Na3(BF4)I2 (space group I-42m); GGA-PBE; crystal density: 2.99 g cm⁻³; formation energy with respect to competing phases: 31 meV per atom; E_coh per atom: 3.93 eV per atom
RbTl4Te3 (space group P4/mmm); r²SCAN+rVV10; crystal density: 7.07 g cm⁻³; E_coh per atom: 2.62 eV per atom; total DOS at the Fermi energy: 0.264 per eV per atom
W2TaC3 (space group P-6m2); GGA-PBEsol; crystal density: 15.27 g cm⁻³; ⟨dNN⟩: 2.193 Å; length of lattice vector a: 2.934 Å; length of lattice vector c: 8.529 Å; average distance from the Ta site to its 6 nearest neighbors: 2.256 Å
KMgAlF6 (space group Imma); r²SCAN; crystal density: 2.78 g cm⁻³; formation energy with respect to competing phases: 2 meV per atom; E_coh per atom: 4.98 eV per atom
TlCdVO4 (space group Cc); r²SCAN; crystal density: 5.69 g cm⁻³; formation energy with respect to competing phases: 32 meV per atom; E_coh per atom: 4.62 eV per atom
lithium calcium silicate (Li2CaSiO4) (space group I-42m); r²SCAN; crystal density: 2.97 g cm⁻³; formation energy with respect to competing phases: -19 meV per atom; E_coh per atom: 5.57 eV per atom
Sc2Hf5O13 (space group P1); r²SCAN; crystal density: 8.76 g cm⁻³; E_coh per atom: 7.63 eV per atom
Mg2CoFeO4 (space group Imma); r²SCAN+U; crystal density: 4.90 g cm⁻³; formation energy with respect to competing phases: 40 meV per atom
Mn3TiO6 (space group R3); r²SCAN+U; crystal density: 4.84 g cm⁻³; formation energy with respect to competing phases: 24 meV per atom
lithium metagermanate (Li2GeO3) (space group Cmc2_1); GGA-PBEsol; crystal density: 3.51 g cm⁻³; vs measured: density 3.5 g/cm³ (single crystal, 293 K, ultrasonic velocity)
YCo4Ga (space group Cmmm); r²SCAN; crystal density: 7.53 g cm⁻³; formation energy with respect to competing phases: 19 meV per atom; E_coh per atom: 4.55 eV per atom; total DOS at the Fermi energy: 0.50 per eV per atom
LaCoSn (space group P4/nmm); GGA-PBE; crystal density: 7.23 g cm⁻³; formation energy with respect to competing phases: 82 meV per atom; E_coh per atom: 4.60 eV per atom; total DOS at the Fermi energy: 1.00 per eV per atom
Cs2Ge2Br3Cl3 (space group P1); r²SCAN; crystal density: 3.34 g cm⁻³; formation energy with respect to competing phases: 32 meV per atom; E_coh per atom: 3.06 eV per atom
IST (In3SbTe2) (space group P-3m1); r²SCAN+rVV10; crystal density: 6.89 g cm⁻³; formation energy with respect to competing phases: 51 meV per atom; E_coh per atom: 2.91 eV per atom; total DOS at the Fermi energy: 0.28 per eV per atom
YbYSn4 (space group Amm2); r²SCAN; crystal density: 7.77 g cm⁻³; formation energy with respect to competing phases: 17 meV per atom; E_coh per atom: 3.77 eV per atom; total DOS at the Fermi energy: 0.73 per eV per atom
(SOCl2)2(Cl2) (space group C2/m); r²SCAN; crystal density: 1.77 g cm⁻³; formation energy with respect to competing phases: 10 meV per atom; E_coh per atom: 2.47 eV per atom
RbNbTeO6 (space group Imma); r²SCAN; crystal density: 4.89 g cm⁻³; formation energy with respect to competing phases: -93 meV per atom; E_coh per atom: 5.00 eV per atom
RbI2F (space group P4/mmm); r²SCAN+rVV10; crystal density: 4.35 g cm⁻³; formation energy with respect to competing phases: 55 meV per atom; E_coh per atom: 2.58 eV per atom
LaTiO3F (space group Pnma); r²SCAN; crystal density: 5.24 g cm⁻³; formation energy with respect to competing phases: -11 meV per atom; E_coh per atom: 6.80 eV per atom
LuSF (space group Cmcm); GGA-PBE; crystal density: 6.31 g cm⁻³; formation energy with respect to competing phases: 24 meV per atom; E_coh per atom: 5.69 eV per atom; vs measured: LuSF (hexagonal β, P63/mmc): density 6.73 g/cm³ (X-ray density)
V4Se4S5I4 (space group P4/nmm); r²SCAN+rVV10; crystal density: 4.12 g cm⁻³; formation energy with respect to competing phases: 11 meV per atom; E_coh per atom: 3.76 eV per atom
Th2PON (space group P3m1); r²SCAN; crystal density: 9.01 g cm⁻³; formation energy with respect to competing phases: -18 meV per atom; E_coh per atom: 7.15 eV per atom
2H-tin disulfide; r²SCAN; crystal density: 4.14 g cm⁻³; formation energy with respect to competing phases: -82 meV per atom; E_coh per atom: 3.55 eV per atom; vs measured: density 4.5 g/cm³ (288 to 298 K), cohesive energy 3.49 eV per atom (heats of formation)
sodium phosphide (Na3P) (space group Fm-3m); r²SCAN+rVV10; crystal density: 2.03 g cm⁻³; formation energy with respect to competing phases: 45 meV per atom; E_coh per atom: 2.16 eV per atom; vs measured: Na3P (P63/mmc): density 1.74 g/cm³
PaRuB2 (space group Pnma); r²SCAN; crystal density: 11.62 g cm⁻³; formation energy with respect to competing phases: 61 meV per atom; E_coh per atom: 6.86 eV per atom; total DOS at the Fermi energy: 0.76 per eV per atom
LuYCl6 (space group C2); GGA-PBE; crystal density: 2.81 g cm⁻³; formation energy with respect to competing phases: 0 meV per atom; E_coh per atom: 4.44 eV per atom
wolframite indium tantalate; r²SCAN+rVV10; crystal density: 8.30 g cm⁻³; formation energy with respect to competing phases: -62 meV per atom; E_coh per atom: 6.41 eV per atom
ScAl2C2 (space group P-3m1); r²SCAN; crystal density: 3.51 g cm⁻³; formation energy with respect to competing phases: 90 meV per atom; E_coh per atom: 5.73 eV per atom
Sr(OH)Cl·2H2O (space group Cm); r²SCAN+rVV10; crystal density: 2.43 g cm⁻³; formation energy with respect to competing phases: 25 meV per atom; E_coh per atom: 3.94 eV per atom
Pt2SnS6 (space group P-31m); r²SCAN+rVV10; crystal density: 6.15 g cm⁻³; E_coh per atom: 4.29 eV per atom
lithium thiophosphate (Li3PS4) (space group I-43m); GGA-PBE; crystal density: 2.08 g cm⁻³; formation energy with respect to competing phases: 75 meV per atom; E_coh per atom: 3.44 eV per atom
Y7Pt3 (space group P6_3mc); GGA-PBEsol; crystal density: 7.81 g cm⁻³; total DOS at the Fermi energy: 1.64 per eV per atom